Computed values

[DFT-r2SCAN] Cu2GaBSe4 (I-4): largest phonon frequency in the Brillouin zone = 561 cm⁻¹, highest longitudinal-optic mode frequency at the Brillouin zone centre = 543 cm⁻¹, average phonon frequency ⟨ω⟩ = 206 cm⁻¹, Debye temperature ΘD based on the mean phonon frequency ⟨ω⟩ = 395 K, largest frequency gap in the phonon band structure = 244 cm⁻¹, zero-point energy (ZPE) = 38.3 meV atom⁻¹
[DFT-r2SCAN] CuNiTe (F-43m): DOS at the Fermi level = 0.51 per eV per atom
[DFT-r2SCAN] Sr2Pd2Ga (Fdd2): rigidity modulus = 23.7 GPa, Young's modulus E = 62.0 GPa, Poisson's ratio = 0.31, volumetric mass density = 6.26 g/cm3, bulk modulus B = 54.2 GPa, universal anisotropy index A^U = 0.22
[DFT-HSE06] Al2Si2O7 (C2/c), aluminum interstitial: charge-state transition level (3+/+) referenced to the VBM = 5.16 eV, charge-state transition level (3+/+) under the CBM = 2.02 eV
[r2SCAN shifted to the HSE06 gap] V2Te2O9 (Fdd2): refractive index in the long-wavelength limit = 2.24, ion-clamped dielectric constant = 5.00, 589 nm refractive index = 2.33, birefringence Δn at long wavelengths = 0.060, birefringence Δn at 589 nm = 0.063, Abbe's number = 17
[r2SCAN+U] KTlPu2Br8 (P2/m): nearest-neighbour bond length d(Pu–Br) = 2.82 Å, nearest-neighbour bond length d(K–Br) = 3.22 Å, nearest-neighbour bond length d(Tl–Br) = 3.25 Å
[PBEsol+DMFT at 600 K with a fixed double counting] BaMnIn3 (Pm-3m): magnetic-ion contribution to the states at the poorer edge of the DMFT gap (0 if there is no gap or a wide band sets it) = 0.00 %
[DFT-r2SCAN] Sr2RuTaO6 (P21/c), (010) surface: surface energy = 1.36 J m-2
[DFT-r2SCAN] Sr2ScTaO6 (C2/m): Fröhlich coupling constant α for electrons = 2.52, polaron binding energy for electrons = 195 meV, m*_pol (electron) = 1.3 mₑ, effective longitudinal optical phonon frequency = 74 meV
[r2SCAN+rVV10] Hg(HF)2(AsF6)2 (P-1): calculated direct band gap = 4.48 eV, calculated Eg^SOC = 4.33 eV
[DFT-r2SCAN] Mg2AgGe (P4/mmm): reflectance dip wavelength = 480 nm, reflectance R(λ_dip) = 69 %
[r2SCAN+rVV10] CsErS2 (P63/mmc) (remark: 4f levels left out): energy above the convex hull = 0.0 meV atom⁻¹, volumetric mass density = 5.42 g/cm3